Calculated properties

Task: estimate the DFT (r2SCAN) result for ordered MgS0.25Se0.75 (space group Pm-3m) (-1% uniaxial strain along [001]).
Answer: strain energy Es 0.747 meV/atom and σ_uniaxial (tensile > 0) -1.202 GPa